Simulation summary

r²SCAN predicts that magnesium orthotitanate (space group Pbam, No. 55) has an energy above the convex hull of 67 meV/atom, a cohesive energy of 5.88 eV per atom and a density of 3.74 g/cm³. Experiment gives Mg2TiO4 (Fd-3m) a density of 3.53 g/cm³ (298 K). r2SCAN+rVV10 gives C12H20CuN12Na2O18 (space group P-1, No. 2) an energy above the convex hull of 18 meV/atom, a cohesive energy of 4.78 eV per atom and a density of 2.06 g/cm³. r2SCAN+rVV10 gives C2H6ClN3OS (space group P21/c) an energy above the convex hull of 189 meV/atom, a cohesive energy of 4.01 eV per atom and a density of 1.74 g/cm³. r2SCAN+rVV10 gives boron nitride (space group P63/mmc, No. 194) an energy above the convex hull of 14 meV/atom, a cohesive energy of 6.94 eV per atom and a density of 2.17 g/cm³. Measurements on BN (P63/mmc) find a cohesive energy of 6.6 eV per atom (hexagonal) and a density of 2.255 g/cm³ (hexagonal, specific gravity). r²SCAN gives BaCeNiS3 (space group Cmcm, No. 63) an energy above the convex hull of 20 meV/atom, a cohesive energy of 5.16 eV per atom and a density of 5.13 g/cm³. r2SCAN+rVV10 predicts that Fr2GeSe3 (space group C2/m) has an energy above the convex hull of 0.0 meV/atom, a density of 5.42 g/cm³ and a SOC-corrected formation energy of -1.029 eV per atom. r2SCAN+rVV10 gives BaSnSeS (space group P63mc) an energy above the convex hull of 147 meV/atom, a cohesive energy of 4.22 eV per atom, a density of 4.61 g/cm³ and a SOC-corrected formation energy of -1.347 eV per atom. r²SCAN predicts that Sr3MoO6 (space group P21/c, No. 14) has an energy above the convex hull of 13 meV/atom, a cohesive energy of 5.67 eV per atom and a density of 5.14 g/cm³. r2SCAN+rVV10 gives RbIn2SnBr5 (space group Cmc21, No. 36) an energy above the convex hull of 117 meV/atom, a cohesive energy of 2.86 eV per atom, a density of 4.01 g/cm³ and a SOC-corrected formation energy of -0.959 eV per atom. r²SCAN predicts that FrBrF4 (space group Immm, No. 71) has an energy above the convex hull of 0.0 meV/atom, a density of 5.08 g/cm³ and a SOC-corrected formation energy of -1.725 eV per atom. r²SCAN gives SrCuSbS3 (space group Pbam) an energy above the convex hull of 3 meV/atom, a cohesive energy of 3.90 eV per atom, a density of 4.34 g/cm³ and a SOC-corrected formation energy of -1.046 eV per atom. r²SCAN gives SrDy2CuO5 (space group Pnma, No. 62) (remark: 4f levels left out) an energy above the convex hull of 29 meV/atom, a density of 7.77 g/cm³ and a non-4f contribution to the total magnetic moment of 0.00 μB per formula unit.